We ran DFT (PBEsol) on ScAuGe [P63mc] and found that its phonon-limited resistivity along the most conductive direction at 300 K is 41.62 uOhm cm, its maximum-to-minimum directional resistivity ratio is 2.84, its phonon contribution to the electrical resistivity at 77 K (Ziman formula) is 9.92 uOhm cm, its temperature coefficient of the phonon-limited resistivity at 300 K is 0.35 % per K, its Drude scattering time τ at 300 K is 40.2 fs and its unscreened plasma energy ħω_p calculated with the PBEsol functional is 1.51 eV.
When hexagonal NaPd2Zn3 [P6/mmm] is calculated with DFT (PBEsol), the phonon-limited resistivity along the most conductive direction at 300 K is 3.56 uOhm cm, the maximum-to-minimum directional resistivity ratio is 3.88 and the electrical resistivity of a square nanowire 8 nm wide at 300 K is 11.8 uOhm cm.
When orthorhombic PtGa [Pnma] is calculated with DFT (PBEsol), the phonon-limited resistivity along the most conductive direction at 300 K is 8.17 uOhm cm, the maximum-to-minimum directional resistivity ratio is 3.35, the phonon contribution to the electrical resistivity at 77 K (Ziman formula) is 2.36 uOhm cm, the temperature coefficient of the phonon-limited resistivity at 300 K is 0.35 % per K, the Drude scattering time τ at 300 K is 10.8 fs and the unscreened plasma energy ħω_p calculated with the PBEsol functional is 6.17 eV.
When tetragonal LaRhIn5 [P4/mmm] is calculated with r2SCAN meta-GGA, the phonon-limited resistivity along the most conductive direction at 300 K is 12.13 uOhm cm.
We ran DFT (PBEsol) on Hf2BTe MAX phase and found that its phonon-limited resistivity along the most conductive direction at 300 K is 26.77 uOhm cm, its maximum-to-minimum directional resistivity ratio is 1.08, its phonon contribution to the electrical resistivity at 77 K (Ziman formula) is 4.05 uOhm cm, its temperature coefficient of the phonon-limited resistivity at 300 K is 0.40 % per K, its Drude scattering time τ at 300 K is 9.9 fs and its unscreened plasma energy ħω_p calculated with the PBEsol functional is 4.24 eV.
When tetragonal BaRu2P2 [I4/mmm] is calculated with r2SCAN meta-GGA, the phonon-limited resistivity along the most conductive direction at 300 K is 18.32 uOhm cm, the maximum-to-minimum directional resistivity ratio is 1.65, the ρ_ph(77 K) from Ziman's formula with r2SCAN is 2.85 uOhm cm, the temperature coefficient of the phonon-limited resistivity at 300 K in r2SCAN is 0.386 % per K, the Drude mean free time of electrons at 300 K from the r2SCAN functional is 20.7 fs and the ħω_p (r²SCAN) is 3.35 eV.
When MoNiP2 [P63/mmc] is calculated with DFT (PBEsol), the phonon-limited resistivity along the most conductive direction at 300 K is 20.37 uOhm cm, the maximum-to-minimum directional resistivity ratio is 1.02 and the electrical resistivity of a square nanowire 8 nm wide at 300 K is 39.6 uOhm cm.
When hexagonal KLi2Pd3 [P6/mmm] is calculated with DFT (PBEsol), the phonon-limited resistivity along the most conductive direction at 300 K is 5.06 uOhm cm, the maximum-to-minimum directional resistivity ratio is 4.18, the phonon contribution to the electrical resistivity at 77 K (Ziman formula) is 1.30 uOhm cm, the temperature coefficient of the phonon-limited resistivity at 300 K is 0.35 % per K, the Drude scattering time τ at 300 K is 35.5 fs and the unscreened plasma energy ħω_p calculated with the PBEsol functional is 4.51 eV.
When rhombohedral TiBH [R-3m] is calculated with DFT (PBEsol), the phonon-limited resistivity along the most conductive direction at 300 K is 7.88 uOhm cm, the maximum-to-minimum directional resistivity ratio is 1.12, the phonon contribution to the electrical resistivity at 77 K (Ziman formula) is 0.39 uOhm cm, the temperature coefficient of the phonon-limited resistivity at 300 K is 0.51 % per K, the Drude scattering time τ at 300 K is 46.4 fs and the unscreened plasma energy ħω_p calculated with the PBEsol functional is 3.59 eV.
When tetragonal NaOs2Si2 [I4/mmm] is calculated with DFT (PBEsol), the phonon-limited resistivity along the most conductive direction at 300 K is 13.12 uOhm cm, the maximum-to-minimum directional resistivity ratio is 9.38, the phonon contribution to the electrical resistivity at 77 K (Ziman formula) is 2.83 uOhm cm, the temperature coefficient of the phonon-limited resistivity at 300 K is 0.38 % per K, the Drude scattering time τ at 300 K is 16.5 fs and the unscreened plasma energy ħω_p calculated with the PBEsol functional is 3.99 eV.
We ran r2SCAN meta-GGA on orthorhombic Sr3Al2Ge2 [Immm] and found that its phonon-limited resistivity along the most conductive direction at 300 K is 38.72 uOhm cm, its maximum-to-minimum directional resistivity ratio is 16.54, its ρ_ph(77 K) from Ziman's formula with r2SCAN is 10.19 uOhm cm, its temperature coefficient of the phonon-limited resistivity at 300 K in r2SCAN is 0.363 % per K, its Drude mean free time of electrons at 300 K from the r2SCAN functional is 14.0 fs and its ħω_p (r²SCAN) is 2.33 eV.
When orthorhombic LiSrSnGe [Cmcm] is calculated with DFT (PBEsol), the phonon-limited resistivity along the most conductive direction at 300 K is 17.53 uOhm cm, the maximum-to-minimum directional resistivity ratio is 8.09, the phonon contribution to the electrical resistivity at 77 K (Ziman formula) is 4.92 uOhm cm, the temperature coefficient of the phonon-limited resistivity at 300 K is 0.35 % per K, the Drude scattering time τ at 300 K is 8.3 fs and the unscreened plasma energy ħω_p calculated with the PBEsol functional is 4.87 eV.
We ran DFT (PBEsol) on cubic LiNi2Be [Fm-3m] and found that its phonon-limited resistivity along the most conductive direction at 300 K is 4.79 uOhm cm, its maximum-to-minimum directional resistivity ratio is 1.00, its phonon contribution to the electrical resistivity at 77 K (Ziman formula) is 0.56 uOhm cm, its temperature coefficient of the phonon-limited resistivity at 300 K is 0.41 % per K, its Drude scattering time τ at 300 K is 30.1 fs and its unscreened plasma energy ħω_p calculated with the PBEsol functional is 5.82 eV.
We ran DFT (PBEsol) on Ta2Os [I4/mmm] and found that its phonon-limited resistivity along the most conductive direction at 300 K is 21.21 uOhm cm, its maximum-to-minimum directional resistivity ratio is 1.28 and its electrical resistivity of a square nanowire 8 nm wide at 300 K is 35.8 uOhm cm.
When Li2CaAu4 [I4/mmm] is calculated with DFT (PBEsol), the phonon-limited resistivity along the most conductive direction at 300 K is 8.27 uOhm cm, the maximum-to-minimum directional resistivity ratio is 1.13, the phonon contribution to the electrical resistivity at 77 K (Ziman formula) is 1.74 uOhm cm, the temperature coefficient of the phonon-limited resistivity at 300 K is 0.35 % per K, the Drude scattering time τ at 300 K is 16.8 fs and the unscreened plasma energy ħω_p calculated with the PBEsol functional is 5.71 eV.
We ran r2SCAN meta-GGA on Sr2Mg3Ga5 [C222] and found that its phonon-limited resistivity along the most conductive direction at 300 K is 17.37 uOhm cm, its maximum-to-minimum directional resistivity ratio is 1.27, its ρ_ph(77 K) from Ziman's formula with r2SCAN is 3.16 uOhm cm, its temperature coefficient of the phonon-limited resistivity at 300 K in r2SCAN is 0.359 % per K, its Drude mean free time of electrons at 300 K from the r2SCAN functional is 17.1 fs and its ħω_p (r²SCAN) is 3.88 eV.
We ran DFT (PBEsol) on tetragonal YCo2Ge2 [I4/mmm] and found that its phonon-limited resistivity along the most conductive direction at 300 K is 11.02 uOhm cm, its maximum-to-minimum directional resistivity ratio is 2.13 and its electrical resistivity of a square nanowire 8 nm wide at 300 K is 19.7 uOhm cm.
We ran DFT (PBEsol) on hexagonal PdTl [P6/mmm] and found that its phonon-limited resistivity along the most conductive direction at 300 K is 6.09 uOhm cm, its maximum-to-minimum directional resistivity ratio is 6.06, its phonon contribution to the electrical resistivity at 77 K (Ziman formula) is 2.94 uOhm cm, its temperature coefficient of the phonon-limited resistivity at 300 K is 0.343 % per K, its Drude scattering time τ at 300 K is 12.8 fs and its unscreened plasma energy ħω_p calculated with the PBEsol functional is 5.28 eV.
When Ta2AlC MAX phase [P63/mmc] is calculated with r2SCAN meta-GGA, the phonon-limited resistivity along the most conductive direction at 300 K is 9.69 uOhm cm.